r2SCAN+rVV10 gives sulvanite-type Cu₃VTe₄ a lattice vibrational entropy at 50 K of 44.8 J/(mol K), a lattice vibrational entropy at 100 K of 117.6 J/(mol K), a lattice vibrational entropy at 200 K of 228.0 J/(mol K), a lattice vibrational entropy at 298 K of 301.6 J/(mol K), a lattice vibrational entropy at 600 K of 437.6 J/(mol K) and a lattice vibrational entropy at 1000 K of 538.4 J/(mol K).

r2SCAN+rVV10 predicts that ZrTeSeS in P2₁/m, no. 11 has a constant-volume heat capacity at 50 K of 31.2 J/(mol K), a constant-volume heat capacity at 100 K of 63.2 J/(mol K), a constant-volume heat capacity at 200 K of 87.2 J/(mol K), a constant-volume heat capacity at 298 K of 93.6 J/(mol K), a constant-volume heat capacity at 600 K of 98.0 J/(mol K) and a constant-volume heat capacity at 1000 K of 99.2 J/(mol K).

r2SCAN+rVV10 predicts that amorphous Si₃₂.₉Al₄.₉Zr₂.₈O₂₀.₂N₃₉.₂ (remark: a learned potential made the glass) has a vibrational entropy at 300 K of 1.38 k_B per atom and an E_ZPE of 105 meV per atom.

a learned potential, harmonic, at constant volume, on a structure that the potential relaxed and DFT didn't gives La₂YTa₂NbO₁₂ in C2/c, no. 15 a harmonic vibrational heat capacity at T = 298 K using a machine-learning force field (MLFF) of 342 J/(mol K).

r²SCAN predicts that Ta3In in P4/mmm has a hull distance of 6 meV per atom, a cohesion energy of 6.57 eV/atom, an electronic density of states at the Fermi level N(E_F) of 0.49 per eV per atom, a γ_bare of 4.64 mJ/(mol K²), a mass density of 14.6 g/cm3 and an E_form (SOC) of -0.008 eV/atom.

PBEsol+DMFT gives Co5PtCu in I4mm (+1.5% shear strain between [110] and [001]) an electronic heat capacity coefficient of 122.57 mJ/(mol K²).

r2SCAN+rVV10 predicts that P₂S₇ in P-1, no. 2 has a constant-volume heat capacity at 50 K of 51.3 J/(mol K), a constant-volume heat capacity at 100 K of 100.8 J/(mol K), a constant-volume heat capacity at 200 K of 159.3 J/(mol K), a constant-volume heat capacity at 298 K of 186.3 J/(mol K), a constant-volume heat capacity at 600 K of 213.3 J/(mol K) and a constant-volume heat capacity at 1000 K of 220.5 J/(mol K).

r²SCAN gives LaCeHgO₂ in I4mm, no. 107 a hull distance of 0.0 meV per atom, a cohesion energy of 5.46 eV/atom, an electronic density of states at the Fermi level N(E_F) of 0.47 per eV per atom, a γ_bare of 5.50 mJ/(mol K²), a mass density of 7.80 g/cm3 and an E_form (SOC) of -2.678 eV/atom.

r2SCAN+rVV10 predicts that ZrSnF₆ in P2/c, no. 13 has a constant-volume heat capacity at 50 K of 35.2 J/(mol K), a constant-volume heat capacity at 100 K of 86.4 J/(mol K), a constant-volume heat capacity at 200 K of 147.2 J/(mol K), a constant-volume heat capacity at 298 K of 171.2 J/(mol K), a constant-volume heat capacity at 600 K of 192.0 J/(mol K) and a constant-volume heat capacity at 1000 K of 196.8 J/(mol K).

r2SCAN+rVV10 gives amorphous germanium-antimony-selenium (21 at.% Ge, 25 at.% Sb and 54 at.% Se) (remark: a learned potential made the glass) a vibrational entropy at 300 K of 5.14 k_B per atom and an E_ZPE of 24.3 meV per atom.

PBEsol+DMFT gives LiAgCu₄Ga₂S₈ in Amm2, no. 38 (-2% (010) biaxial strain) an electronic heat capacity coefficient of 27.09 mJ/(mol K²).

PET-MAD, harmonic, on a structure that the potential relaxed and DFT didn't predicts that AlTiNS2 in P-3m1 has a MLIP ratio of the top to the bottom of the first phonon gap (1 if gapless) of 1, a zero-point energy from a machine-learned potential of 62.6 meV per atom and a MLIP vibrational entropy S_vib at 298 K of 97.5 J/(mol K).

PET-OMAD-S (machine-learned potential) gives ordered SrSe₀.₅Te₀.₅ in R-3m, no. 166 a frequency of the lowest Γ-point optical mode (negative values denote imaginary frequencies) of 96.39 1/cm, a mean coefficient of linear thermal expansion at T = 300 K of 16.81 ppm/°C, a linear thermal expansion coefficient perpendicular to the c axis at 300 K of 19.94 ppm/°C, a linear expansion coefficient α_∥c at 300 K of 10.55 ppm/°C, a Grüneisen constant γ at 300 K of 1.438 and a C_p(300 K) of 49.82 J/(mol K).

r2SCAN+U gives Ba4FeRuO8 in Cmmm a constant-volume heat capacity at 50 K of 64 J/(mol K), a constant-volume heat capacity at 100 K of 153 J/(mol K), a constant-volume heat capacity at 200 K of 253 J/(mol K), a constant-volume heat capacity at 298 K of 297 J/(mol K), a constant-volume heat capacity at 600 K of 335 J/(mol K) and a constant-volume heat capacity at 1000 K of 343 J/(mol K).

r²SCAN predicts that CaGaAl in P-6m2, no. 187 has a hull distance of 41 meV per atom, a cohesion energy of 3.28 eV/atom, an electronic density of states at the Fermi level N(E_F) of 0.41 per eV per atom, a γ_bare of 2.88 mJ/(mol K²) and a mass density of 3.32 g/cm3.

PBEsol+DMFT predicts that CoPdNi₂ in P4/mmm, no. 123 has an electronic heat capacity coefficient of 111.08 mJ/(mol K²).